Calculated properties

At the r²SCAN level, a (1 1 2)-oriented surface of tetragonal Au1 S1 Tl1 (#137) shows a surface energy of 0.23 J/m2.

At the MACE-MPA-0+D3(BJ) (machine-learned potential) level, a (1 0 0)-oriented surface of orthorhombic Cd1 Se4 Te1 Zn4 (#44) (8.2 Å film) shows a surface energy of 0.46 J/m2.

At the BEEF-vdW level, a (10-10)-oriented surface of trigonal Cu2 Mg3 Rh1 (#164) (3.8 Å film) (remark: doubtful: it includes the strain energy of another functional's geometry) shows a surface energy of 1.17 J/m2.

According to r²SCAN, a (0 1 0)-oriented surface of orthorhombic Ba3 N1 Te1 (#63) has a surface energy of 0.17 J/m2.